According to r2SCAN, tetragonal Nb6RuZn (space group #139) has an E_hull of 103 meV/atom, a cohesive energy (E_coh) of 5.87 eV atom⁻¹, a total DOS at the Fermi energy of 0.73 per eV per atom, a bare Sommerfeld coefficient of 13.76 mJ/(mol K²) and a density of 8.84 g cm⁻³. At the r2SCAN level, monoclinic Rb5F6 (space group #12) shows an E_hull of 87 meV/atom, a cohesive energy (E_coh) of 3.38 eV atom⁻¹, a total DOS at the Fermi energy of 1.12 per eV per atom, a bare Sommerfeld coefficient of 29.1 mJ/(mol K²) and a density of 3.30 g cm⁻³.